Be31CaTe32 (P-43m, No. 215) | r²SCAN | volume of the conventional unit cell (Z = 1): 1489 Å³
Ca2OSe (P-1, No. 2) | r²SCAN | volume of the unit cell (Z = 18): 1475 Å³
La2RhAl3 (P63/mmc) | r²SCAN | unit cell volume: 254.5 Å³ | number of formula units Z: 2
GaAgTi (P4/nmm, No. 129) | PBEsol | cell volume V (Z = 2): 95.77 Å³
Zr3Si2Ge (C2/c, No. 15) | PBEsol | cell volume V (24 atoms): 422.4 Å³
PbCa (P4/mmm, No. 123) | r²SCAN | cell volume V: 58.86 Å³ | number of formula units Z: 1 | volume per atom: 29.43 Å³
Zn2AuEuGe (I4mm, No. 107) | r²SCAN | unit cell volume: 198.2 Å³ | number of atoms in the cell: 10
B1 YN | MACE-MPA-0 (machine-learned potential) | unit cell volume (Z = 4): 118.8 Å³
In15PdIr32B32 (C2/m, No. 12) | r²SCAN | unit cell volume (160 atoms): 2008 Å³ | volume per atom: 12.55 Å³
Bi2SrO6 (P-31m, No. 162) | PBEsol | conventional cell volume: 144.2 Å³ | number of formula units Z: 1 | volume per atom: 16.02 Å³
Sn2CGe (P63mc, No. 186) | PET-MAD-S 1.6 (machine-learned potential) | cell volume V: 175.1 Å³ | number of atoms in the cell: 8
AlScN2 (P4/mmm, No. 123) | SCAN | unit cell volume: 40.10 Å³ | number of formula units Z: 1 | volume per atom: 10.03 Å³
Sr16Ge7RuO32 (P1, No. 1) | r2SCANh | unit cell volume (56 atoms): 834.4 Å³
HgS (P42/mnm) | PBEsol+D3(BJ) | unit cell volume (Z = 4): 212.3 Å³
Cu6NbTi (Pmm2, No. 25) | AM05 | unit cell volume (8 atoms): 99.99 Å³
Ru4GeSi3 (R3, No. 146) | PBEsol | volume of the conventional unit cell (hexagonal axes, 24 atoms): 316.6 Å³ | volume per atom: 13.19 Å³